Simulation summary

When BaAg2SiSe4 in I222 is calculated with r2SCAN+rVV10, the enthalpy of formation is -0.92 eV/atom.
We ran r2SCAN on CsAlSi in P6_3/mmc and found that its enthalpy of formation is -0.07 eV/atom.
We ran r2SCAN+U+rVV10 on TiO(NO2)(NO3) in P-1 and found that its enthalpy of formation is -1.14 eV/atom.
We ran r2SCAN on ScAg2Zn in F-43m and found that its enthalpy of formation is -0.20 eV/atom.